DFT (r2SCAN) predicts that AgSeS (R3m) has a bare plasma frequency ωpl of 4.77 eV, an rms electron group velocity at EF of 6.56 ×10⁵ m/s, a ρ0λ product of 14.7 ×10⁻¹⁶ Ω m², a minimum unscreened plasma frequency of 4.59 eV, an ωp,max of 5.12 eV and a resistivity–mean free path product along the best axis of 12.6 ×10⁻¹⁶ Ω m². DFT (r2SCAN) predicts that Sc3AgC (I4/mcm, no. 140) has a bare plasma frequency ωpl of 2.35 eV, an rms electron group velocity at EF of 1.97 ×10⁵ m/s, a ρ0λ product of 21.4 ×10⁻¹⁶ Ω m², a minimum unscreened plasma frequency of 2.23 eV, an ωp,max of 2.40 eV and a resistivity–mean free path product along the best axis of 20.4 ×10⁻¹⁶ Ω m². DFT (r2SCAN) predicts that YbAg2 (Imma, no. 74) has a bare plasma frequency ωpl of 4.01 eV, an rms electron group velocity at EF of 5.12 ×10⁵ m/s, a ρ0λ product of 16.7 ×10⁻¹⁶ Ω m², a minimum unscreened plasma frequency of 3.74 eV, an ωp,max of 4.49 eV and a resistivity–mean free path product along the best axis of 13.0 ×10⁻¹⁶ Ω m². r2SCAN+U predicts that Al2PuAmO6 (I-42m) has a bare plasma frequency ωpl of 0.55 eV, an rms electron group velocity at EF of 0.86 ×10⁵ m/s, a ρ0λ product of 151 ×10⁻¹⁶ Ω m², a minimum unscreened plasma frequency of 0.51 eV, an ωp,max of 0.63 eV and a resistivity–mean free path product along the best axis of 144 ×10⁻¹⁶ Ω m². DFT (r2SCAN) gives Rh2GeSb (P21/m) a bare plasma frequency ωpl of 3.66 eV, an rms electron group velocity at EF of 7.14 ×10⁵ m/s, a ρ0λ product of 27.1 ×10⁻¹⁶ Ω m², a minimum unscreened plasma frequency of 2.51 eV, an ωp,max of 4.93 eV and a resistivity–mean free path product along the best axis of 15.2 ×10⁻¹⁶ Ω m². DFT (r2SCAN) gives Nb2Pt9Cu (P4/mmm, no. 123) a bare plasma frequency ωpl of 2.77 eV, an rms electron group velocity at EF of 3.24 ×10⁵ m/s, a ρ0λ product of 24.0 ×10⁻¹⁶ Ω m², a minimum unscreened plasma frequency of 2.62 eV, an ωp,max of 2.84 eV and a resistivity–mean free path product along the best axis of 23.4 ×10⁻¹⁶ Ω m². r2SCAN+U gives LaCu3O4 (Pm-3n, no. 223) a bare plasma frequency ωpl of 1.99 eV, an rms electron group velocity at EF of 2.75 ×10⁵ m/s, a ρ0λ product of 36.8 ×10⁻¹⁶ Ω m² and a charge-current spin polarization Pj of -100 %. DFT (r2SCAN) gives V3Rh (Immm, no. 71) a bare plasma frequency ωpl of 3.92 eV, an rms electron group velocity at EF of 3.13 ×10⁵ m/s, a ρ0λ product of 11.3 ×10⁻¹⁶ Ω m², a minimum unscreened plasma frequency of 3.47 eV, an ωp,max of 4.19 eV and a resistivity–mean free path product along the best axis of 9.69 ×10⁻¹⁶ Ω m². DFT (r2SCAN) predicts that Zr6CoZn2 (P-62m, no. 189) has a bare plasma frequency ωpl of 2.75 eV, an rms electron group velocity at EF of 2.22 ×10⁵ m/s, a ρ0λ product of 17.6 ×10⁻¹⁶ Ω m², a minimum unscreened plasma frequency of 1.85 eV, an ωp,max of 3.98 eV and a resistivity–mean free path product along the best axis of 10.2 ×10⁻¹⁶ Ω m². DFT (r2SCAN) gives CrTa3Se6 (P6_322, no. 182) a bare plasma frequency ωpl of 1.19 eV, an rms electron group velocity at EF of 1.84 ×10⁵ m/s, a ρ0λ product of 76.0 ×10⁻¹⁶ Ω m², a minimum unscreened plasma frequency of 1.12 eV, an ωp,max of 1.23 eV and a resistivity–mean free path product along the best axis of 74.8 ×10⁻¹⁶ Ω m². DFT (r2SCAN) predicts that Y6Fe2In (Immm) has a bare plasma frequency ωpl of 1.63 eV, an rms electron group velocity at EF of 1.95 ×10⁵ m/s, a ρ0λ product of 39.1 ×10⁻¹⁶ Ω m², a minimum unscreened plasma frequency of 1.25 eV, an ωp,max of 2.04 eV and a resistivity–mean free path product along the best axis of 27.0 ×10⁻¹⁶ Ω m². DFT (r2SCAN) predicts that YFe2GeSi (I4mm) has a bare plasma frequency ωpl of 3.89 eV, an rms electron group velocity at EF of 5.91 ×10⁵ m/s, a ρ0λ product of 21.7 ×10⁻¹⁶ Ω m², a minimum unscreened plasma frequency of 3.52 eV, an ωp,max of 4.53 eV and a resistivity–mean free path product along the best axis of 19.0 ×10⁻¹⁶ Ω m².